Crystal	Space group	Theory	Result
tetragonal Y5PS4	I4/m	r2SCAN	EFG tensor eigenvalue Vzz for P 0.64 ×10²¹ V/m²; EFG asymmetry parameter η at the P site 0.00; EFG tensor eigenvalue Vzz for S 0.44 ×10²¹ V/m²; EFG asymmetry parameter η at the S site 0.41; S quadrupolar coupling constant CQ (absolute value) 0.744 MHz; highest S NQR frequency 0.382 MHz
hexagonal Ce3TiSb5	P63/mcm	r2SCAN+rVV10	average interband ε₂ between 800 and 2500 nm 24